r2SCANh predicts that TaSbO4 in Pnna, orthorhombic has a total magnetic moment per formula unit of 0.00 μB.

HSE06 predicts that Y3MoO6 in R-3 (remark: doubtful: the run may have ended in a false, metastable or unconverged electronic or spin state; other calculations of this phase find no net moment) has a total magnetic moment per formula unit of 1.0 μB.

r2SCAN+D4 gives half-Heusler TiCoSn (remark: in its own antiferromagnetic order) a total magnetic moment per formula unit of 0.00 μB.

r2SCAN+U predicts that V2Mo3O12 in Pbcn has a total magnetic moment per formula unit of 0.00 μB.

r2SCAN+D4 gives 1T-titanium diselenide in P-3m1, trigonal a total magnetic moment per formula unit of 0.00 μB.

r2SCAN predicts that Cu10ZnNiTe8 in P-4 has a total magnetic moment per formula unit of 0.00 μB.

r2SCAN gives Mg2Rh3Ga in P-3m1, trigonal a total magnetic moment per formula unit of 0.00 μB.

r2SCAN predicts that USbSe in P4/nmm, tetragonal (remark: the magnetic order is undecided) has a total magnetic moment per formula unit of 2.81 μB.

r2SCAN gives Ta2Nb5V in I4/mmm, tetragonal a total magnetic moment per formula unit of 0.00 μB.

r2SCAN gives Fe3AlTe2 in P63/mmc, hexagonal (remark: the magnetic order is undecided) a total magnetic moment per formula unit of 7.40 μB.

r2SCAN+U+rVV10 predicts that Mn4SiO4(TeO3)Br2 in P21/m, monoclinic has a total magnetic moment per formula unit of 0.00 μB.

r2SCAN+U predicts that AgCrVO4 in Pmma, orthorhombic (remark: the magnetic order is undecided) has a total magnetic moment per formula unit of 0.00 μB.

r2SCAN predicts that A15 V3Sb has a total magnetic moment per formula unit of 0.00 μB.

PW91 gives Mn3Ga in Pm-3n, cubic (remark: not the ground state; doubtful) a total magnetic moment per formula unit of 0.96 μB.

PBEsol predicts that CaMnF6 in Fm-3m, cubic (remark: other calculations of this phase find no net moment) has a total magnetic moment per formula unit of 3.00 μB.

r2SCAN predicts that phosphorus oxynitride (PON) in R32, rhombohedral has a total magnetic moment per formula unit of 0.00 μB.

HSEsol gives U3As4 in I-43d, cubic a total magnetic moment per formula unit of 6.00 μB.

r2SCAN+rVV10 predicts that NaCdBi in P63mc, hexagonal has a total magnetic moment per formula unit of 0.00 μB.

PBE predicts that ErCoCuB2 in I-4m2, tetragonal (remark: another spin order may be lower) has a total magnetic moment per formula unit of 2.48 μB.

r2SCANh gives HfO2 in I41/acd a total magnetic moment per formula unit of 0.00 μB.

r2SCAN predicts that LiHg in Fd-3m has a total magnetic moment per formula unit of 0.00 μB.

r2SCAN gives NaCr3F10 in Fdd2 (remark: another spin order may be lower) a total magnetic moment per formula unit of 3.01 μB.

r2SCAN predicts that FeCoGe4 in Cmmm, orthorhombic has a total magnetic moment per formula unit of 1.00 μB.

r2SCAN+rVV10 predicts that Rh3V2O10 in P21/c, monoclinic (remark: the magnetic order is undecided) has a total magnetic moment per formula unit of 1.00 μB.